Calculated properties

formula; symmetry; method; electron effective mass [m0]
Cs3Sc3SnS8; R-3m; r2SCAN+rVV10; 0.35
C5H5BO4; P2_1/c; r2SCAN+rVV10; 10.00